DFT results

When tetragonal CCr2PrSi2 [#123] is calculated with Meep, on r2SCAN, the wire-grid ER (365 nm) is 30.8 dB and the TM transmittance of the wire grid at 365 nm is 65 %.